crystal, symmetry, method, result
CoIr2S4, Fd-3m, r²SCAN, cell volume (Z = 8) 966.6 Å³
monoclinic ZrSi2O6, #5, GGA-PBE, cell volume (Z = 2) 294.4 Å³
monoclinic HgCN2, #14, r2SCAN+D4, cell volume 244.8 Å³; number of atoms in the cell 16
InAlP2, I-42d, r2SCAN+rVV10, cell volume 363.8 Å³; number of formula units Z 4; volume per atom 22.74 Å³
cubic Mg3CaF8, #221, vdW-DF-cx, cell volume (12 atoms) 134.6 Å³
hexagonal TlMgEr, #189, r²SCAN, cell volume 221.2 Å³; number of formula units Z 3
TlGaSSe, R3m, AM05, "cell volume (hexagonal axes, Z = 3) 268.7 Å³; volume per atom 22.39 Å³"
rhombohedral GaRh2NiSc4, #166, r²SCAN, "cell volume (hexagonal axes, 24 atoms) 406.6 Å³; volume per atom 16.94 Å³"